Computed values

ensemble Monte Carlo (on r2SCAN's valleys corrected by HSE06) gives beta-gallium oxide (space group C2/m) an average electron velocity over the first 50 nm at 20 kV/cm of 0.42 10⁷ cm/s and an electron v<sub>d</sub> (20 kV/cm) of 0.474 10⁷ cm/s.